Simulation summary

RhVO4 (space group Cmcm, #63) by DFT (r2SCAN) → 50 K vibrational entropy 4.2 J/(mol K), 100 K vibrational entropy 19.2 J/(mol K), 200 K vibrational entropy 58.8 J/(mol K), 298 K vibrational entropy 96.6 J/(mol K), 600 K vibrational entropy 181.8 J/(mol K), 1000 K vibrational entropy 253.2 J/(mol K)
Mo2B (space group P-31m, #162) by PBEsol+DMFT → Sommerfeld coefficient 3.759 mJ/(mol K²); vs experimental value: Mo2B (I4/mcm): Sommerfeld coefficient 8.52 mJ/(mol K²)
LaRuIrAsP (space group Imm2, #44) by PBEsol+DMFT → Sommerfeld coefficient 4.805 mJ/(mol K²)
K8SnSb4 (space group Fd-3m, #227) by r2SCAN+rVV10 → 50 K vibrational entropy 108 J/(mol K), 100 K vibrational entropy 269 J/(mol K), 200 K vibrational entropy 473 J/(mol K), 298 K vibrational entropy 599 J/(mol K), 600 K vibrational entropy 823 J/(mol K), 1000 K vibrational entropy 988 J/(mol K)
ordered Ta0.5Nb0.5 (space group Fd-3m, #227) by DFT (r2SCAN) → frequency of the lowest Γ-point optical mode (negative values denote imaginary frequencies) 139.9 cm-1, coefficient of linear expansion at room temperature averaged over the three principal axes 7.048 ppm/K, mean Gruneisen parameter ⟨γ⟩ (300 K) 1.734, C_P(T = 300 K) 25.28 J/(mol K), S at 298.15 K 39.01 J/(mol K)
NiSbAs (space group P213, #198) by r2SCAN+rVV10, harmonic, at constant volume → C_v (r2SCAN, harmonic, T = 298 K) 70.2 J/(mol K)
SiO0.511N0.992 glass by r2SCAN+rVV10 (remark: a learned potential made the glass) → S_vib(300 K) 1.27 k_B per atom, zero-point energy per atom 110 meV per atom
Mo6AlSn (space group Pm-3, #200) by DFT (PBEsol) → coefficient of linear expansion at room temperature averaged over the three principal axes 6.087 ppm/K, mean Gruneisen parameter ⟨γ⟩ (300 K) 1.758, C_P(T = 300 K) 187.44 J/(mol K), S at 298.15 K 222.80 J/(mol K)